Computed values

CdTaS2 (P63/mmc) / r2SCAN+rVV10, from the optical spectrum / conduction-electron plasma energy: 4.08 eV